DFT results

Within DFT (r2SCAN), TiRh$_{3}$Ga$_{2}$ [P4/mmm] is found to have an average QTAIM charge of Ti of 1.48 e, an average QTAIM charge of Rh of -0.91 e and an average QTAIM charge of Ga of 0.62 e.

K$_{8}$I$_{3}$Br$_{4}$Cl [R-3m] was studied in r2SCAN+rVV10, where its average QTAIM charge of K equals 0.83 e, its average QTAIM charge of I equals -0.81 e, its average QTAIM charge of Br equals -0.84 e and its average QTAIM charge of Cl equals -0.88 e.

Y$_{4}$AuAl$_{3}$ [P4/mmm] was studied in DFT (r2SCAN), where its average QTAIM charge of Y equals 1.46 e, its average QTAIM charge of Au equals -1.82 e and its average QTAIM charge of Al equals -1.34 e.

SrMgGa$_{2}$Si [Imm2] was studied in DFT (r2SCAN), where its average QTAIM charge of Sr equals 1.36 e, its average QTAIM charge of Mg equals 1.50 e, its average QTAIM charge of Ga equals -0.73 e and its average QTAIM charge of Si equals -1.41 e.

W2Cr3Fe [R-3m] was studied in DFT (r2SCAN), where its average QTAIM charge of W equals 0.02 e, its average QTAIM charge of Cr equals 0.12 e and its average QTAIM charge of Fe equals -0.39 e.

Li$_{2}$Fe$_{2}$NpO$_{6}$ [C2/m] was studied in r2SCAN+U, where its average QTAIM charge of Li equals 0.90 e, its average QTAIM charge of Fe equals 1.50 e, its average QTAIM charge of Np equals 2.74 e and its average QTAIM charge of O equals -1.26 e.

Ru$_{2}$CrAl [P4/mmm] was studied in DFT (r2SCAN), where its average QTAIM charge of Ru equals -1.46 e, its average QTAIM charge of Cr equals 0.87 e and its average QTAIM charge of Al equals 2.04 e.

Within DFT (r2SCAN), CaPd$_{4}$ZnGa$_{2}$ [R-3m] is found to have an average QTAIM charge of Ca of 1.42 e, an average QTAIM charge of Pd of -0.68 e, an average QTAIM charge of Zn of 0.52 e and an average QTAIM charge of Ga of 0.39 e.

Rb$_{2}$AuTaS$_{4}$ [Fddd] was studied in r2SCAN+rVV10, where its average QTAIM charge of Rb equals 0.85 e, its average QTAIM charge of Au equals -0.03 e, its average QTAIM charge of Ta equals 2.00 e and its average QTAIM charge of S equals -0.92 e.

SbCl$_{3}$ [Pnma] was studied in r2SCAN+rVV10, where its average QTAIM charge of Sb equals 1.68 e and its average QTAIM charge of Cl equals -0.56 e.

Within DFT (r2SCAN), LiScPu2S4 [P2/m, no. 10] is found to have an average QTAIM charge of Li of 0.91 e, an average QTAIM charge of Sc of 1.77 e, an average QTAIM charge of Pu of 1.52 e and an average QTAIM charge of S of -1.43 e.

Within r2SCAN+rVV10, KLu$_{5}$S$_{8}$ [C2/m] is found to have an average QTAIM charge of K of 0.88 e, an average QTAIM charge of Lu of 1.97 e and an average QTAIM charge of S of -1.34 e.